formula	symmetry	case	theory	result
W₂RuAg	Pmm2, orthorhombic	under an applied pressure of 4 GPa	DFT-PBEsol	volume 14.9 Å³/atom
YSc2Zn2	P4/mbm	-	DFT-r2SCAN	field gradient Vzz (Zn) 4.93 ×10²¹ V/m²; field gradient's asymmetry (Zn) 0.07; quadrupole coupling size (Zn) 14.5 MHz; highest NQR line (Zn) 4.36 MHz